Simulation summary

At the r²SCAN+rVV10 level, Ba3Ir4Sb4 [I-43m, #217] shows a ΔHf of -0.6 eV per atom.

According to DFT (r2SCAN), TaVCo2As2 [Pmn2_1, #31] has a ΔHf of -0.4 eV per atom.

According to MS2, SnSi2 [P3m1, #156] (remark: doubtful: it includes the strain energy of another functional's geometry) has a ΔHf of 0.2 eV per atom.

At the r²SCAN+rVV10 level, Cs2BiCl5 [C2/m, #12] shows a ΔHf of -1.9 eV per atom.